{"formula": "Mg4NiPb", "sg": "Immm", "xc": "r2SCAN meta-GGA", "net moment per formula unit [μB]": 0.00}
{"formula": "layered lithium nickel dioxide", "sg": "R-3m", "xc": "SCAN", "remark": "another spin order may be lower", "net moment per formula unit [μB]": 1.0}
{"formula": "tetragonal Co5 Fe1 Ge2", "sg": "I4/mmm", "xc": "MS-PBEl", "remark": "another spin order may be lower", "net moment per formula unit [μB]": 10.15}
{"formula": "orthorhombic Li2CaSiO4 (lithium calcium orthosilicate)", "sg": "Pmn21", "xc": "r2SCAN meta-GGA", "net moment per formula unit [μB]": 0.00}
{"formula": "trigonal Fe1 In1 Se1 Te1", "sg": "P3m1", "xc": "r2SCAN meta-GGA", "remark": "another spin order may be lower", "net moment per formula unit [μB]": 2.79}
{"formula": "FeCoO2", "sg": "P-3m1", "xc": "r2SCAN meta-GGA", "remark": "another spin order may be lower", "net moment per formula unit [μB]": 7.00}
{"formula": "monoclinic Pt6 Sn6 Ta5", "sg": "Cm", "xc": "DFT (PBE)", "net moment per formula unit [μB]": 0.00}
{"formula": "orthorhombic Al1 As1 Se1 Zn1", "sg": "Pmm2", "xc": "HSE06 hybrid DFT", "net moment per formula unit [μB]": 0.00}
{"formula": "orthorhombic Ag6 Eu2 Si6 Sr1", "sg": "Fmmm", "xc": "DFT (PBEsol)", "remark": "another spin order may be lower", "net moment per formula unit [μB]": 13.51}
{"formula": "monoclinic FeSiO3 (iron(II) metasilicate)", "sg": "C2/c", "xc": "r2SCAN+U", "net moment per formula unit [μB]": 0.00}
{"formula": "HfMoSi2N5", "sg": "R3m", "xc": "r2SCAN meta-GGA", "net moment per formula unit [μB]": 0.00}
{"formula": "orthorhombic Ba1 Ni1 O2", "sg": "Pnma", "xc": "r2SCAN+rVV10", "net moment per formula unit [μB]": 0.00}
{"formula": "monoclinic Ir4 Si5", "sg": "P21/m", "xc": "r2SCAN+rVV10", "net moment per formula unit [μB]": 0.00}
{"formula": "rhombohedral K3 Mn2 O8", "sg": "R-3m", "xc": "r2SCAN+U", "remark": "the magnetic order is undecided", "net moment per formula unit [μB]": 1.00}
{"formula": "orthorhombic BaNiF4 (barium nickel tetrafluoride)", "sg": "Cmc21", "xc": "DFT (PBEsol)", "remark": "other calculations of this phase find no net moment", "net moment per formula unit [μB]": 2.00}
{"formula": "trigonal Al1 Ba1 H1 Si1", "sg": "P3m1", "xc": "r2SCAN+rVV10", "net moment per formula unit [μB]": 0.00}